Computed values

r2SCAN+rVV10 gives monoclinic chlorobenzoic acid (P21, monoclinic) a modulus of rigidity of 5.4 GPa, a Young's modulus of 14.3 GPa, a Poisson's ratio σ of 0.33, a mass per unit volume of 1.69 g/cm^3, a bulk modulus of 13.2 GPa and a universal anisotropy index A^U of 3.4.
r2SCAN+rVV10 predicts that CsEuS2 (P63/mmc) has a modulus of rigidity of 21.4 GPa, a Young's modulus of 54.5 GPa, a Poisson's ratio σ of 0.27, a mass per unit volume of 4.79 g/cm^3, a bulk modulus of 39.7 GPa and a universal anisotropy index A^U of 0.02.
r2SCAN gives trigonal MgHf2B3 (P-3m1, trigonal) a modulus of rigidity of 94 GPa and a Young's modulus of 231 GPa.
r2SCAN+rVV10 gives NbBe2 (P63/mmc) a modulus of rigidity of 115 GPa and a Young's modulus of 277 GPa.